DFT results

We ran PBEsol+DMFT on Ir2MoTi3 [Cmmm] and found that its electronic heat capacity coefficient is 7.572 mJ/(mol K²).

When C4HfTaV2 [C2/m] (+3% uniaxial strain along [100]) is calculated with PBEsol+DMFT, the electronic heat capacity coefficient is 9.288 mJ/(mol K²).

When Co3Pt4Cu [P4/mmm] is calculated with PBEsol+DMFT, the electronic heat capacity coefficient is 151.68 mJ/(mol K²).

When Al5Co6Ge [Cmmm] is calculated with PBEsol+DMFT, the electronic heat capacity coefficient is 35.56 mJ/(mol K²).

When a (100)-oriented MgNiP surface [P4/nmm] (7.5 Å film) is calculated with PBEsol+DMFT, the electronic heat capacity coefficient is 5.133 mJ/(mol K²).

We ran PBEsol+DMFT on LaNiAs [P63/mmc] and found that its electronic heat capacity coefficient is 3.078 mJ/(mol K²).

When a (0001)-oriented Al3Rh surface [P63/mmc] (3.9 Å film) is calculated with PBEsol+DMFT, the electronic heat capacity coefficient is 11.948 mJ/(mol K²).

When ZrCo2Sb2 [P-3m1] (at 6 GPa) is calculated with PBEsol+DMFT, the electronic heat capacity coefficient is 11.185 mJ/(mol K²).

We ran PBEsol+DMFT on CaCo2NSi2 [I4/mmm] and found that its electronic heat capacity coefficient is 12.780 mJ/(mol K²).

When a (111)-oriented BCo6Ta2 surface [Fm-3m] (8.5 Å film) is calculated with PBEsol+DMFT, the electronic heat capacity coefficient is 57.411 mJ/(mol K²).

When GaSiTi [Cmcm] (-0.8% uniaxial strain along [010]) is calculated with PBEsol+DMFT, the electronic heat capacity coefficient is 4.215 mJ/(mol K²).

When NbRh [P4/mmm] (-0.8% biaxial strain in the (100) plane) is calculated with PBEsol+DMFT, the electronic heat capacity coefficient is 4.280 mJ/(mol K²).

When NiPt2Ta [Pmmn] is calculated with PBEsol+DMFT, the electronic heat capacity coefficient is 5.508 mJ/(mol K²).

We ran PBEsol+DMFT on WC-type ruthenium monoboride (RuB) (-2% biaxial strain in the (10-10) plane) and found that its electronic heat capacity coefficient is 1.382 mJ/(mol K²).

We ran PBEsol+DMFT on Sc2NiAl8 [P4/mmm] and found that its electronic heat capacity coefficient is 7.46 mJ/(mol K²).

We ran PBEsol+DMFT on V4W [I4/m] and found that its electronic heat capacity coefficient is 20.225 mJ/(mol K²).

We ran PBEsol+DMFT on CaO6Rh2 [P-31m] and found that its electronic heat capacity coefficient is 33.615 mJ/(mol K²).

When IrMn [P4/mmm] (+0.5% biaxial strain in the (001) plane) is calculated with PBEsol+DMFT, the electronic heat capacity coefficient is 24.92 mJ/(mol K²).

We ran PBEsol+DMFT on Fe2Ge4IrRuSr2 [C222] and found that its electronic heat capacity coefficient is 76.81 mJ/(mol K²).

When MnSiTa4 [P4/mcc] is calculated with PBEsol+DMFT, the electronic heat capacity coefficient is 19.326 mJ/(mol K²).

We ran PBEsol+DMFT on RhGa2O6 [Pnnm] and found that its electronic heat capacity coefficient is 25.632 mJ/(mol K²).

We ran PBEsol+DMFT on Y4CoCuS2 [Pm] and found that its electronic heat capacity coefficient is 13.808 mJ/(mol K²).

When BaFeCoP2 [I-4m2] is calculated with PBEsol+DMFT, the electronic heat capacity coefficient is 5.575 mJ/(mol K²).

When B6NbSc2 [P6/mmm] is calculated with PBEsol+DMFT, the electronic heat capacity coefficient is 4.167 mJ/(mol K²).

We ran PBEsol+DMFT on NbTa2 [I4/mmm] and found that its electronic heat capacity coefficient is 9.390 mJ/(mol K²).

When PdPt3Se8 [R-3] (+0.8% biaxial strain in the (0001) plane) is calculated with PBEsol+DMFT, the electronic heat capacity coefficient is 14.56 mJ/(mol K²).

When a (110)-oriented Ni2W surface [Immm] (4.2 Å film) is calculated with PBEsol+DMFT, the electronic heat capacity coefficient is 7.575 mJ/(mol K²).

We ran PBEsol+DMFT on RuTi [R-3m] and found that its electronic heat capacity coefficient is 1.316 mJ/(mol K²).

When the (0001) surface of Co2Ni2Cu3 [R-3m] (14.3 Å film) is calculated with PBEsol+DMFT, the electronic heat capacity coefficient is 149.31 mJ/(mol K²).

We ran PBEsol+DMFT on ordered Fe3Al0.25Ga0.75 [Imm2] and found that its electronic heat capacity coefficient is 79.20 mJ/(mol K²).

When a (100)-oriented Ga2LaNiRh surface [P4/nmm] (6.4 Å film) is calculated with PBEsol+DMFT, the electronic heat capacity coefficient is 10.030 mJ/(mol K²).

We ran PBEsol+DMFT on HfPd2Te6 [R-3] and found that its electronic heat capacity coefficient is 11.997 mJ/(mol K²).